Calculated properties

Calculations on monoclinic Cu2Ag3Au4 (C2/m, monoclinic) with DFT-r2SCAN yield an E_hull of 51 meV atom⁻¹, a cohesive energy per atom of 3.36 eV/atom, a D(EF) of 0.26 per eV per atom, a γ_bare of 5.58 mJ/(mol K²), a crystal density of 14.12 g/cm3 and a ΔHf (incl. SOC) of -0.021 eV/atom.